Formula & Space group & Functional & Mean distance between the rhenium site and the 4 closest atoms [Å] \\
\hline
Ca2ReNi2 & C2/m, #12 & PBEsol & 2.393 \\